Calculated properties

compound; space group; theory; result
Sc5AsTe5; C2/m; r2SCAN+rVV10; "n(Te 5s) per atom summed over filled states 1.7; tellurium 5s band centre (filled states only, Fermi level at zero) -12.08 eV; n(Te 5p) per atom summed over filled states 4.7; tellurium 5p band centre (filled states only, Fermi level at zero) -3.70 eV"
Pd8Al21; I41/a; DFT (r2SCAN); "n(Pd 4d) per atom summed over filled states 9.3; palladium 4d band centre (filled states only, Fermi level at zero) -4.78 eV; n(Al 3p) per atom summed over filled states 2.1; aluminum 3p band centre (filled states only, Fermi level at zero) -4.31 eV"
LaPt2Ga3; Cmcm; DFT (r2SCAN); "n(La 5d) per atom summed over filled states 2.1; lanthanum 5d band centre (filled states only, Fermi level at zero) -2.73 eV; n(La 4f) per atom summed over filled states 0.2; lanthanum 4f band centre (filled states only, Fermi level at zero) -1.89 eV; n(Pt 5d) per atom summed over filled states 8.9; platinum 5d band centre (filled states only, Fermi level at zero) -4.10 eV"
KBa4Bi3O; I4/mcm; r2SCAN+rVV10; "n(Bi 6p) per atom summed over filled states 4.5; Bi 6p-band center vs. VBM (occupied states) -1.02 eV; n(O 2p) per atom summed over filled states 5.3; O 2p-band center vs. VBM (occupied states) -2.84 eV"
La2PdGe3; Fmmm; DFT (r2SCAN); "n(La 5d) per atom summed over filled states 2.0; lanthanum 5d band centre (filled states only, Fermi level at zero) -2.36 eV; n(La 4f) per atom summed over filled states 0.2; lanthanum 4f band centre (filled states only, Fermi level at zero) -1.87 eV; n(Pd 4d) per atom summed over filled states 9.3; palladium 4d band centre (filled states only, Fermi level at zero) -3.52 eV"
C16H28CuN4O14; P-1; r2SCAN+rVV10; "n(N 2p) per atom summed over filled states 3.8; N 2p-band center vs. VBM (occupied states) -6.13 eV; n(H 1s) per atom summed over filled states 0.5; H 1s-band center vs. VBM (occupied states) -6.57 eV; n(Cu 3d) per atom summed over filled states 9.2; Cu 3d-band center vs. VBM (occupied states) -1.81 eV"
SrGa6; P4/mmm; DFT (r2SCAN); "n(Ga 4s) per atom summed over filled states 1.1; gallium 4s band centre (filled states only, Fermi level at zero) -6.66 eV; n(Ga 4p) per atom summed over filled states 2.2; gallium 4p band centre (filled states only, Fermi level at zero) -3.44 eV"
YSc2Rh4Zn; R-3m; DFT (r2SCAN); "n(Zn 3d) per atom summed over filled states 10; zinc 3d band centre (filled states only, Fermi level at zero) -7.03 eV"
Y3Cu2Ag; P4/mmm; DFT (r2SCAN); "n(Y 4d) per atom summed over filled states 2.2; yttrium 4d band centre (filled states only, Fermi level at zero) -1.91 eV; n(Cu 3d) per atom summed over filled states 9.7; copper 3d band centre (filled states only, Fermi level at zero) -3.12 eV; n(Ag 4d) per atom summed over filled states 9.7; silver 4d band centre (filled states only, Fermi level at zero) -5.31 eV"
BaCa2RhIn; P4/mmm; DFT (r2SCAN); "n(In 5p) per atom summed over filled states 3.0; indium 5p band centre (filled states only, Fermi level at zero) -1.51 eV"
La4Cu3O4S4; I-42m; DFT (r2SCAN); "n(O 2p) per atom summed over filled states 4.6; oxygen 2p band centre (filled states only, Fermi level at zero) -2.96 eV; n(S 3p) per atom summed over filled states 4.8; sulfur 3p band centre (filled states only, Fermi level at zero) -3.02 eV"
YMg2Pt4Al; R-3m; DFT (r2SCAN); "n(Y 4d) per atom summed over filled states 2.1; yttrium 4d band centre (filled states only, Fermi level at zero) -2.80 eV; n(Pt 5d) per atom summed over filled states 9.2; platinum 5d band centre (filled states only, Fermi level at zero) -3.40 eV; n(Al 3p) per atom summed over filled states 2.4; aluminum 3p band centre (filled states only, Fermi level at zero) -4.49 eV"